Simulation summary

We ran DFT (r2SCAN) on Ag₄SnSiS₆ in Cm and found that its volume of the conventional unit cell (24 atoms) is 546.1 Å³.